DFT results

1. tetragonal Sr<sub>2</sub>CeSnO<sub>6</sub> (P4/mmm): MACE-MPA-0 (machine-learned potential) unit cell volume 156.0 Å³, number of atoms in the cell 10, volume per atom 15.60 Å³
2. monoclinic Ag<sub>2</sub>In<sub>2</sub>GeSe<sub>6</sub> (Cc): LAK unit cell volume (44 atoms) 1264 Å³